DFT results

| Crystal | Space group | Theory | Remark | Result |
|---|---|---|---|---|
| β-Sn | - | DFT (r2SCAN) | - | unit-cell volume 110.3 Å³; number of atoms in the cell 4; volume per atom 27.58 Å³ |
| Co4Ir2Fe | Amm2 | DFT (PBEsol) | - | volume of the conventional unit cell 326.1 Å³; number of formula units Z 4 |
| TaCl5 | C2/m | BEEF-vdW | - | unit cell volume (Z = 12) 2183 Å³; volume per atom 30.32 Å³ |
| In2LaTlCl6 | R3 | MACE-MPA-0 (machine-learned potential) | - | volume of the conventional unit cell (hexagonal axes, Z = 3) 1140 Å³; volume per atom 38.00 Å³ |
| CuNiCoSe4 | Imma | DFT (r2SCAN) | - | conventional cell volume 501.5 Å³; number of formula units Z 4 |
| FeSn2 | Fmmm | DFT (PBE) | - | volume of the conventional unit cell 459.1 Å³; number of atoms in the cell 24 |
| W5P4 | I4/m | DFT (r2SCAN) | - | volume of the conventional unit cell (18 atoms) 282.1 Å³ |
| Bi2Y | Cmce | PW91 | - | cell volume 744.0 Å³; number of atoms in the cell 24 |
| pyrite-type NiSe2 | - | RPBE | - | unit cell volume 218.8 Å³; number of atoms in the cell 12; volume per atom 18.23 Å³ |
| W2Mn3Br12 | C2/m | r2SCAN+U+rVV10 | - | unit-cell volume 997.2 Å³; number of atoms in the cell 34 |
| NH4BF4 | Pnma | DFT (r2SCAN) | - | volume of the unit cell 350.4 Å³; number of atoms in the cell 40 |
| cubic TiC | - | RPBE | - | unit cell volume (8 atoms) 82.98 Å³; volume per atom 10.37 Å³ |
| fluorite-type CoSi2 | Fm-3m | DFT (PBEsol) | - | cell volume 149.9 Å³; number of formula units Z 4 |
| Sc2Li2B2TeO10 | P21/c | DFT (r2SCAN) | - | volume of the unit cell 349.5 Å³; number of formula units Z 2 |
| Zr2Ag | Cmcm | DFT (PBE) | - | conventional cell volume (Z = 4) 252.3 Å³ |
| GaK2H5 | P4/mmm | DFT (PBEsol) | doubtful: two programs disagree under PBEsol | volume of the conventional unit cell (8 atoms) 119.5 Å³ |
| ZrRb2BrCl5 | I4mm | DFT (r2SCAN) | - | cell volume V (18 atoms) 547.2 Å³ |
| Nb2B3 | Imm2 | AM05 | - | unit cell volume (Z = 2) 104.9 Å³ |
| MoTiAs | P-62m | DFT (r2SCAN) | - | volume of the conventional unit cell (Z = 3) 139.8 Å³; volume per atom 15.53 Å³ |
| Sn7Ge6Si3 | Pm | DFT (LDA) | - | unit cell volume 413.1 Å³; number of formula units Z 1 |
| Lu4Si9O3N14 | Cm | DFT (r2SCAN) | - | cell volume V 739.8 Å³; number of formula units Z 2 |
| cinnabar (HgS) | P3221 | rev-vdW-DF2 | - | cell volume (Z = 3) 147.6 Å³; volume per atom 24.60 Å³ |
| GaAgCl6 | P2/c | r2SCAN+rVV10 | - | unit cell volume 433.1 Å³; number of formula units Z 2; volume per atom 27.07 Å³ |
| TiB | Pnma | r2SCAN+D3 | - | unit cell volume (8 atoms) 83.44 Å³; volume per atom 10.43 Å³ |
| zinc-blende ZnSe | F-43m | DFT (PBEsol) | - | unit-cell volume (8 atoms) 179.2 Å³; volume per atom 22.40 Å³ |
| GaAl2Sb3 | P3m1 | DFT (r2SCAN) | - | unit cell volume 351.9 Å³; number of formula units Z 2 |
| Sr2Cu2HfSe5 | C2/m | DFT (r2SCAN) | - | volume of the conventional unit cell 468.2 Å³; number of formula units Z 2 |
| Na2CaC2O6 | P-4 | DFT (r2SCAN) | - | unit cell volume 150.5 Å³; number of formula units Z 1 |
| Mn2O5As | Pnnm | r2SCAN+U | - | unit-cell volume (Z = 4) 446.7 Å³ |
| Sr2PdZn7 | P-4m2 | DFT (r2SCAN) | - | unit cell volume (Z = 1) 199.4 Å³ |
| Ba3LaB3O9 | R-3 | PBE0 | - | unit cell volume (hexagonal axes) 1460 Å³; number of formula units Z 6 |
| YNi4Cu8 | I4/mmm | DFT (r2SCAN) | - | unit cell volume (Z = 2) 323.7 Å³ |